Calculated properties

Within r2SCAN+rVV10, Rb2CuP [Cmcm, orthorhombic] is found to have a magnitude of e²qQ/h at the Cu site of 55.2 MHz, a highest ν_NQR(Cu) of 27.6 MHz, a phosphorus electric field gradient (Vzz) of -0.22 ×10²¹ V/m² and a ηQ(P) of 0.52.
Within PBEsol, TiCoGe2Si2 [R3m, rhombohedral] is found to have a wavenumber of the lowest-lying optical phonon at the Brillouin zone centre (negative if imaginary) of 145.1 cm-1, a ρph(300 K) in the ab plane of 27.81 micro-ohm cm, a 300 K lattice-scattering resistivity along c of 21.84 micro-ohm cm, a λe-ph of 0.309 and an electronic mean free path at T = 300 K of 7.270 nm.
Al2Si2O7 [C2/c, monoclinic] was studied in r²SCAN, where its density of states effective mass for electrons equals 0.44 m_e, its conduction-band effective DOS at 300 K equals 7.3e+18 per cm³, its energy separation to the next conduction band equals 2.10 eV, its hole effective mass mh* equals 4.2 m_e, its density of states effective mass of holes equals 5.6 m_e and its Nv at 300 K equals 3.3e+20 per cm³.
Within PBEsol, NaKCd2As2 [P4mm, tetragonal] is found to have an elastic tensor component C44 of 11.77 GPa, a Poisson's ratio (Hill) of 0.282, an aggregate compressional wave velocity VP of 3.248 km s⁻¹, a polycrystalline shear wave velocity of 1.789 km s⁻¹ and a Debye temperature (elastic) of 202.2 K.